{"compound": "ScTe4", "system": "(100) film, about 13 Å thick", "method": "SCAN+rVV10", "ionization potential [eV]": 5.2}
{"compound": "monoclinic KNaBeCl4", "space_group": "P21/m, No. 11", "method": "r²SCAN+rVV10", "energy above the convex hull [meV per atom]": 2, "atomization energy per atom [eV atom⁻¹]": 3.64, "ρ_calc [g/cm3]": 2.16}
{"compound": "monoclinic Ga7C", "space_group": "Cm, No. 8", "method": "r²SCAN", "formation enthalpy [eV atom⁻¹]": 0.0}
{"compound": "monoclinic Ba2Gd2Si4O13", "space_group": "C2/c, No. 15", "method": "r²SCAN", "mean combined spin moment of each Gd atom and the polarization it induces [Bohr magnetons]": 7}
{"compound": "cubic Cs4SrNp3O12", "space_group": "Im-3m, No. 229", "method": "r²SCAN", "energy above the convex hull [meV per atom]": 30, "atomization energy per atom [eV atom⁻¹]": 5.43, "ρ_calc [g/cm3]": 7.29, "formation energy with SOC [eV atom⁻¹]": -2.876}
{"compound": "titanium dioxide(B)", "system": "+0.5% uniaxial strain along [010]", "method": "GGA-PBEsol", "elastic strain energy [meV per atom]": 0.225, "uniaxial stress (+ tensile, − compressive) [GPa]": 1.214}
{"compound": "TmAlS3", "space_group": "Ama2", "method": "r²SCAN+rVV10", "remark": "4f levels left out", "calculated bandgap energy [eV]": 2.8}
{"compound": "trigonal RbMgInBr6", "space_group": "P-31c, No. 163", "method": "r²SCAN+rVV10", "electric field gradient Vzz at Rb [×10²¹ V/m²]": -2.57, "EFG asymmetry parameter η at the Rb site": 0.00, "magnitude of the Rb quadrupole coupling constant [MHz]": 8.30, "highest nuclear quadrupole resonance frequency of rubidium [MHz]": 4.15, "electric field gradient Vzz at Mg [×10²¹ V/m²]": -0.008, "EFG asymmetry parameter η at the Mg site": 0.00}